| Formula | Space group | Functional | Result |
|---|---|---|---|
| Cs2BaPb2S4 | C2/m | r2SCAN+rVV10 | field gradient Vzz (Cs) -6.20 ×10²¹ V/m²; field gradient's asymmetry (Cs) 0.55; quadrupole coupling size (Cs) 0.514 MHz; highest NQR line (Cs) 0.107 MHz; field gradient Vzz (Ba) -7.33 ×10²¹ V/m²; field gradient's asymmetry (Ba) 0.06 |
| C4H6CuN6Na2O4 | P2/c | r2SCAN+rVV10 | field gradient Vzz (Na) 1.08 ×10²¹ V/m²; field gradient's asymmetry (Na) 0.37; quadrupole coupling size (Na) 2.71 MHz; highest NQR line (Na) 1.38 MHz; field gradient Vzz (Cu) -7.96 ×10²¹ V/m²; field gradient's asymmetry (Cu) 0.09 |
| MgGaBi2 | P4/mmm, tetragonal | r2SCAN+rVV10 | field gradient Vzz (Mg) 0.18 ×10²¹ V/m²; field gradient's asymmetry (Mg) 0.00; quadrupole coupling size (Mg) 0.888 MHz; highest NQR line (Mg) 0.266 MHz; field gradient Vzz (Ga) -1.61 ×10²¹ V/m²; field gradient's asymmetry (Ga) 0.00 |
| Y5Cu2Ga | I4/mcm, tetragonal | r²SCAN | field gradient Vzz (Cu) -3.53 ×10²¹ V/m²; quadrupole coupling size (Cu) 18.8 MHz; highest NQR line (Cu) 9.61 MHz |
| Na2Sn(PO4)2 | P-3, trigonal | r²SCAN | field gradient Vzz (Na) -1.84 ×10²¹ V/m²; field gradient's asymmetry (Na) 0.00; quadrupole coupling size (Na) 4.62 MHz; highest NQR line (Na) 2.31 MHz; field gradient Vzz (Sn) -1.77 ×10²¹ V/m²; field gradient's asymmetry (Sn) 0.00 |
| RaNiAtO6 | C2, monoclinic | r2SCAN+U | field gradient Vzz (At) 8.03 ×10²¹ V/m²; field gradient's asymmetry (At) 0.66 |
| YHg3 | P63/mmc, hexagonal | r²SCAN | field gradient Vzz (Y) 1.40 ×10²¹ V/m²; field gradient's asymmetry (Y) 0.00 |
| Ba2SnBiSb | Pmmn, orthorhombic | r2SCAN+rVV10 | field gradient Vzz (Ba) 3.28 ×10²¹ V/m²; field gradient's asymmetry (Ba) 0.54; quadrupole coupling size (Ba) 18.7 MHz; highest NQR line (Ba) 9.81 MHz; field gradient Vzz (Sn) -29.2 ×10²¹ V/m²; field gradient's asymmetry (Sn) 0.34 |
| La4Rh2Ag5 | P2/m | r²SCAN | field gradient Vzz (Rh) 13.2 ×10²¹ V/m²; field gradient's asymmetry (Rh) 0.57 |
| CaLa4Cu6S10 | P-1, triclinic | r²SCAN | field gradient Vzz (Ca) 1.10 ×10²¹ V/m²; field gradient's asymmetry (Ca) 0.21; quadrupole coupling size (Ca) 1.09 MHz; highest NQR line (Ca) 0.232 MHz |
| ZrTiNb | C2/m, monoclinic | r²SCAN | field gradient Vzz (Zr) 0.73 ×10²¹ V/m²; field gradient's asymmetry (Zr) 0.14; quadrupole coupling size (Zr) 3.09 MHz; highest NQR line (Zr) 0.923 MHz; field gradient Vzz (Ti) 2.14 ×10²¹ V/m²; field gradient's asymmetry (Ti) 0.07 |
| NaBe4SbO7 | P63mc | r²SCAN | field gradient Vzz (Na) 0.009 ×10²¹ V/m²; field gradient's asymmetry (Na) 0.00; quadrupole coupling size (Na) 0.023 MHz; highest NQR line (Na) 0.011 MHz; field gradient Vzz (Sb) -0.29 ×10²¹ V/m²; field gradient's asymmetry (Sb) 0.00 |
| RbNaZn2P2 | P-3m1 | r²SCAN | field gradient Vzz (P) -1.65 ×10²¹ V/m²; field gradient's asymmetry (P) 0.00 |
| TaVB4 | P6/mmm, hexagonal | r²SCAN | field gradient Vzz (Ta) 10.5 ×10²¹ V/m²; field gradient's asymmetry (Ta) 0.04; quadrupole coupling size (Ta) 808 MHz; highest NQR line (Ta) 173 MHz; field gradient Vzz (V) 1.10 ×10²¹ V/m²; field gradient's asymmetry (V) 0.44 |
| BiNi4O8 | R-3, rhombohedral | r2SCAN+U | field gradient Vzz (Bi) -21.7 ×10²¹ V/m²; field gradient's asymmetry (Bi) 0.02; quadrupole coupling size (Bi) 222 MHz; highest NQR line (Bi) 36.9 MHz |
| Sc2Mn4Si3C3 | C2/c | r²SCAN | field gradient Vzz (Sc) -1.03 ×10²¹ V/m²; field gradient's asymmetry (Sc) 0.17; quadrupole coupling size (Sc) 5.46 MHz; highest NQR line (Sc) 1.17 MHz |